First-principles data

Q: What does PET-OMat-S (machine-learned potential) give for orthorhombic ordered Ga0.25Al0.75Sb (Amm2, no. 38)?
A: The unit cell volume is 483.0 Å³ and the number of atoms in the cell is 16.

Q: What does r²SCAN+rVV10 give for K3Nd2TmSe6 (C2/m)?
A: The conventional cell volume (24 atoms) is 709.0 Å³.

Q: What does DFT-HSE06 give for monoclinic ordered Hf0.5Zr2.5Fe4In (C2/m, no. 12)?
A: The unit cell volume (32 atoms) is 488.2 Å³.

Q: What does r²SCAN+rVV10 give for tetragonal Mg7Au2In (P4/mmm, no. 123)?
A: The unit-cell volume is 204.8 Å³ and the number of atoms in the cell is 10.

Task: estimate the Stillinger-Weber (force field) result for rhombohedral ordered CdSe0.5Te0.5 (R3m, no. 160).
Answer: cell volume (hexagonal axes) 368.7 Å³ and number of atoms in the cell 12

Task: estimate the HSE06+D3 result for hexagonal NbAu2 (P6/mmm, no. 191).
Answer: unit cell volume (Z = 1) 48.93 Å³

Q: What does DFT-r2SCAN give for orthorhombic TaCo2 (Cmcm, no. 63)?
A: The conventional cell volume (12 atoms) is 150.2 Å³.

Task: estimate the MS-B86bl result for cubic MoIr3 (Pm-3m, no. 221).
Answer: conventional cell volume (4 atoms) 56.88 Å³ and volume per atom 14.22 Å³

Q: What does r²SCAN+U give for orthorhombic BaCuV2O7 (Pnma, no. 62)?
A: The cell volume V is 622.6 Å³ and the number of formula units Z is 4.

Q: What does DFT-r2SCAN give for hexagonal Ca3AuIn3Ge2 (P-62m, no. 189)?
A: The volume of the conventional unit cell (Z = 1) is 212.1 Å³ and the volume per atom is 23.56 Å³.

Task: estimate the PET-OMat-S (machine-learned potential) result for hexagonal FeMnGe (P63/mmc, no. 194).
Answer: cell volume (6 atoms) 76.80 Å³

Q: What does PET-OMat-S (machine-learned potential) give for orthorhombic Mg4La2NdAg4 (Immm, no. 71)?
A: The conventional cell volume (Z = 2) is 550.0 Å³ and the volume per atom is 25.00 Å³.